First-principles data

Ca2ZnN2 [I4/mmm] was studied in r²SCAN, where its unit-cell volume equals 159.5 Å³, its number of atoms in the cell equals 10 and its volume per atom equals 15.95 Å³.
Co2YGeSi [I4mm, tetragonal] was studied in r²SCAN, where its conventional cell volume equals 149.6 Å³, its number of formula units Z equals 2 and its volume per atom equals 14.96 Å³.
MgZn5S6 (magnesium zinc sulfide) [P3m1, trigonal] was studied in MACE-MPA-0 (machine-learned potential), where its cell volume (12 atoms) equals 248.7 Å³.
Within GGA-PBEsol, CuFeSb [P4/nmm] is found to have a unit-cell volume of 91.70 Å³, a number of formula units Z of 2 and a volume per atom of 15.28 Å³.
Within GGA-PBE, NiP (nickel phosphide) [Pbca, orthorhombic] is found to have a unit cell volume of 204.5 Å³ and a number of formula units Z of 8.
InGa3Al2Sb6 (indium gallium aluminum antimonide) [Cm, monoclinic] was studied in GGA-PBE, where its unit cell volume (24 atoms) equals 747.5 Å³.
WO3 (tungsten oxide) [P-42_1m, tetragonal] was studied in WC, where its conventional cell volume (Z = 4) equals 223.8 Å³.
AlIn3N2P2 [Amm2, orthorhombic] was studied in r²SCAN+rVV10+SOC, where its unit-cell volume (16 atoms) equals 297.2 Å³ and its volume per atom equals 18.58 Å³.